First-principles data

Q: What does r²SCAN + SOC give for Ca2PtO4 in Imma, #74?
A: The valence-band spin splitting Δ_v is 0.00 meV, the valence-band spin-splitting constant is 0.00 eV Å, the SOC-induced conduction-band spin splitting is 0.00 meV and the spin-splitting coefficient α_CB is 0.00 eV Å.

Task: estimate the r²SCAN + SOC result for C10H8F5O4Re in P-1, #2.
Answer: valence-band spin splitting Δ_v 0.00 meV, valence-band spin-splitting constant 0.00 eV Å, SOC-induced conduction-band spin splitting 0.00 meV and spin-splitting coefficient α_CB 0.00 eV Å

Task: estimate the r²SCAN + SOC result for InTa7O19 in P-6c2, #188.
Answer: valence-band spin splitting Δ_v 0.00 meV and SOC-induced conduction-band spin splitting 0.00 meV

Q: What does r²SCAN + SOC give for AgWSbO6 in P-31c, #163?
A: The valence-band spin splitting Δ_v is 0.00 meV, the valence-band spin-splitting constant is 0.00 eV Å, the SOC-induced conduction-band spin splitting is 0.00 meV and the spin-splitting coefficient α_CB is 0.00 eV Å.